Computed values

r2SCAN+D3(BJ) gives an isolated sheet of NbSe2Br2 in C2/m, no. 12 (1 monolayer) a formation enthalpy of -0.94 eV/atom.
r2SCAN+rVV10 predicts that CsAlSe2 in C2/c, no. 15 has a formation enthalpy of -1.39 eV/atom.
GGA-PBEsol gives Nb4CdC2As in P-6m2 a formation enthalpy of -0.58 eV/atom.
AM05 predicts that Mg3Zn3S4Se2 in Cm, no. 8 (remark: doubtful: it includes the strain energy of another functional's geometry) has a formation enthalpy of -0.99 eV/atom.
r2SCAN+D3 gives CsLu7S11 in Cmce, no. 64 a formation enthalpy of -2.32 eV/atom.
HSE predicts that CsRbC2N2 in Pc, no. 7 (superlattice with a 2 + 2 repeat) has a formation enthalpy of -0.28 eV/atom.
r²SCAN gives TiIr2Zn in Fm-3m, no. 225 a formation enthalpy of -0.80 eV/atom.
PET-OMat-S (machine-learned potential) gives Ni2Cu2Sn3 in Amm2, no. 38 a formation enthalpy of 0.04 eV/atom.
optB86b-vdW predicts that SbAsTe3 in Cm, no. 8 (remark: doubtful: it includes the strain energy of another functional's geometry) has a formation enthalpy of -0.05 eV/atom.
DFT-LDA gives zinc silicate phase II (remark: doubtful: it includes the strain energy of another functional's geometry) a formation enthalpy of -2.29 eV/atom. In the lab, Zn2SiO4 (willemite, R-3) shows a formation enthalpy of -1636.5 kJ/mol (298 K).
r²SCAN predicts that CaMgZn2O4 in Pmn2_1, no. 31 has a formation enthalpy of -2.29 eV/atom.
r2SCAN+U predicts that Mg2CoO4 in Imma has a formation enthalpy of -2.12 eV/atom.
r²SCAN predicts that Y2CuAgGa2 in P3m1 has a formation enthalpy of -0.55 eV/atom.
r2SCAN+D3(BJ) gives TiMo2S2Se4 in P3m1, no. 156 a formation enthalpy of -0.96 eV/atom.
HSE gives Mo4Ru5Rh3Co4 in Fmm2, no. 42 a formation enthalpy of 0.13 eV/atom.
r²SCAN gives ordered Hf0.5Zr0.5N in P6_3/mmc, no. 194 a formation enthalpy of -1.97 eV/atom.